| formula | method | remark | result |
|---|---|---|---|
| Si₀.₈Hf₀.₂O₁.₂₂N₀.₅₂/GaN heterojunction | r²SCAN with hybrid band edges | a learned potential made the glass | hole barrier from GaN into Si₀.₈Hf₀.₂O₁.₂₂N₀.₅₂ 0.568 eV |
| AlNbO₄/single-layer WS₂ heterojunction | r²SCAN with hybrid band edges | a learned potential made the glass; this method failed its lab check | hole barrier from WS₂ into AlNbO₄ 3.374 eV |
| largely disordered AlY on amorphous HfO2 with 4.5 O/nm² between them | r²SCAN with HSE06 band edges | a learned potential made the glass; doubtful | p-SBH 4.627 eV |
| crystalline Ta₃WC₄ gate on ZrO₂, with 4.5 O/nm² at the interface | r²SCAN with HSE06 band edges | a learned potential made the glass; doubtful | p-SBH 2.811 eV |
| Ru₃Ni gate on SiO₂ | r²SCAN with HSE06 band edges | a learned potential made the glass; doubtful | p-SBH 4.84 eV |
| LuTa on amorphous Al2O3 | r²SCAN with HSE06 band edges | a learned potential made the glass; doubtful | p-SBH 4.803 eV |
| AuTi gate on Al₂O₃ | r²SCAN with HSE06 band edges | a learned potential made the glass; doubtful | p-SBH 4.319 eV |
| Zr₀.₁Ti₀.₉O₂/GaP heterojunction | r²SCAN with hybrid band edges | a learned potential made the glass; this method failed its lab check | hole barrier from GaP into Zr0.1Ti0.9O2 2.413 eV |